{"compound": "PdAu5Zn6", "space_group": "Cmmm", "method": "DFT-r2SCAN", "convex hull distance ΔE_hull [meV atom⁻¹]": 7, "E_coh [eV/atom]": 2.79, "D(EF) [per eV per atom]": 0.25, "γ_bare [mJ/(mol K²)]": 7.0, "crystal density [g/cm3]": 13.39, "spin-orbit-corrected formation energy per atom [eV/atom]": -0.292}
{"compound": "La12ScY3", "space_group": "P4/mmm", "method": "DFT-r2SCAN", "convex hull distance ΔE_hull [meV atom⁻¹]": 8, "E_coh [eV/atom]": 3.96, "D(EF) [per eV per atom]": 0.87, "γ_bare [mJ/(mol K²)]": 32.6, "crystal density [g/cm3]": 5.56}
{"compound": "AlGePt5", "space_group": "P4/mmm", "method": "DFT-r2SCAN", "convex hull distance ΔE_hull [meV atom⁻¹]": 3, "E_coh [eV/atom]": 5.73, "D(EF) [per eV per atom]": 0.42, "γ_bare [mJ/(mol K²)]": 6.93, "crystal density [g/cm3]": 16.42, "spin-orbit-corrected formation energy per atom [eV/atom]": -0.563}
{"compound": "Ca6IrSb2", "space_group": "P-62m", "method": "r2SCAN+rVV10", "convex hull distance ΔE_hull [meV atom⁻¹]": 31, "E_coh [eV/atom]": 3.74, "D(EF) [per eV per atom]": 0.42, "γ_bare [mJ/(mol K²)]": 8.91, "crystal density [g/cm3]": 4.33, "spin-orbit-corrected formation energy per atom [eV/atom]": -0.795}
{"compound": "Cu4Ho3Si4", "space_group": "Immm", "method": "DFT-r2SCAN", "convex hull distance ΔE_hull [meV atom⁻¹]": 0.0, "D(EF) [per eV per atom]": 0.20, "γ_bare [mJ/(mol K²)]": 5.2, "crystal density [g/cm3]": 7.92}
{"compound": "SrCrNiP2", "space_group": "I-4m2", "method": "DFT-r2SCAN", "convex hull distance ΔE_hull [meV atom⁻¹]": 0.0, "E_coh [eV/atom]": 4.22, "D(EF) [per eV per atom]": 0.25, "γ_bare [mJ/(mol K²)]": 3.00, "crystal density [g/cm3]": 4.87}
{"compound": "La3Pd12Ta", "space_group": "P4/mmm", "method": "DFT-r2SCAN", "convex hull distance ΔE_hull [meV atom⁻¹]": 15, "E_coh [eV/atom]": 5.03, "D(EF) [per eV per atom]": 0.15, "γ_bare [mJ/(mol K²)]": 5.8, "crystal density [g/cm3]": 11.01, "spin-orbit-corrected formation energy per atom [eV/atom]": -0.718}
{"compound": "Ca2NiH6", "space_group": "Fm-3m", "method": "DFT-r2SCAN", "convex hull distance ΔE_hull [meV atom⁻¹]": 29, "E_coh [eV/atom]": 3.06, "D(EF) [per eV per atom]": 0.016, "γ_bare [mJ/(mol K²)]": 0.36, "crystal density [g/cm3]": 2.80}
{"compound": "Br5Cs3I2Tl2", "space_group": "I4/mmm", "method": "r2SCAN+rVV10", "convex hull distance ΔE_hull [meV atom⁻¹]": 27, "E_coh [eV/atom]": 2.78, "D(EF) [per eV per atom]": 0.22, "γ_bare [mJ/(mol K²)]": 6.1, "crystal density [g/cm3]": 4.89, "spin-orbit-corrected formation energy per atom [eV/atom]": -1.311}
{"compound": "Ta2W", "space_group": "Cmcm", "method": "DFT-r2SCAN", "convex hull distance ΔE_hull [meV atom⁻¹]": 0.0, "E_coh [eV/atom]": 8.04, "D(EF) [per eV per atom]": 0.82, "γ_bare [mJ/(mol K²)]": 5.76, "crystal density [g/cm3]": 17.54, "spin-orbit-corrected formation energy per atom [eV/atom]": -0.075}
{"compound": "ZrTaCu2Ge4", "space_group": "P4mm", "method": "DFT-r2SCAN", "convex hull distance ΔE_hull [meV atom⁻¹]": 2, "E_coh [eV/atom]": 4.96, "D(EF) [per eV per atom]": 0.17, "γ_bare [mJ/(mol K²)]": 3.28, "crystal density [g/cm3]": 9.10, "spin-orbit-corrected formation energy per atom [eV/atom]": -0.341}
{"compound": "Cu2PdSn", "space_group": "Pmmn", "method": "DFT-r2SCAN", "convex hull distance ΔE_hull [meV atom⁻¹]": 75, "E_coh [eV/atom]": 3.96, "D(EF) [per eV per atom]": 0.35, "γ_bare [mJ/(mol K²)]": 3.24, "crystal density [g/cm3]": 9.95, "spin-orbit-corrected formation energy per atom [eV/atom]": -0.173}
{"compound": "Cu3Ni4O12Zn", "space_group": "Im-3", "method": "r2SCAN+U", "convex hull distance ΔE_hull [meV atom⁻¹]": 156, "D(EF) [per eV per atom]": 0.18, "γ_bare [mJ/(mol K²)]": 8.6, "crystal density [g/cm3]": 6.30}
{"compound": "In5Y4Zr", "space_group": "P4/mmm", "method": "DFT-r2SCAN", "convex hull distance ΔE_hull [meV atom⁻¹]": 30, "E_coh [eV/atom]": 3.97, "D(EF) [per eV per atom]": 0.61, "γ_bare [mJ/(mol K²)]": 14.3, "crystal density [g/cm3]": 6.70}
{"compound": "Na2Cr3Te2Se4", "space_group": "C2/m", "method": "DFT-r2SCAN", "convex hull distance ΔE_hull [meV atom⁻¹]": 42, "E_coh [eV/atom]": 3.35, "D(EF) [per eV per atom]": 0.25, "γ_bare [mJ/(mol K²)]": 6.5, "crystal density [g/cm3]": 4.94, "spin-orbit-corrected formation energy per atom [eV/atom]": -0.867}
{"compound": "In2Mg4SrZn", "space_group": "R-3m", "method": "DFT-r2SCAN", "convex hull distance ΔE_hull [meV atom⁻¹]": 108, "E_coh [eV/atom]": 2.02, "D(EF) [per eV per atom]": 0.30, "γ_bare [mJ/(mol K²)]": 5.68, "crystal density [g/cm3]": 4.07}